First-principles data

Within GGA-PBEsol, Cl6 Li2 Rb1 Y1 in R-3 is found to have a unit-cell volume (hexagonal axes) of 852.3 Å³ and a number of formula units Z of 3.
Au5 Sr1 Ti3 in P21/m was studied in r²SCAN, where its cell volume (Z = 8) equals 1416 Å³.